DFT results

hexagonal GST-124 (#166); HSE06 + SOC; electron effective mass along the lightest direction 0.069 m₀; maximum electron effective mass m*_e,max over all directions 1.0 m₀; electron DOS effective mass 0.14 m₀; effective DOS N_c (T = 300 K) 1.3e+18 cm^-3; hole effective mass 0.086 m₀; minimum hole effective mass over all directions 0.060 m₀
Ag2HgSnSe4 (Pmn21); HSE06 + SOC; electron effective mass along the lightest direction 0.071 m₀; maximum electron effective mass m*_e,max over all directions 0.084 m₀; electron DOS effective mass 0.069 m₀; effective DOS N_c (T = 300 K) 4.6e+17 cm^-3; hole effective mass 0.44 m₀; minimum hole effective mass over all directions 0.19 m₀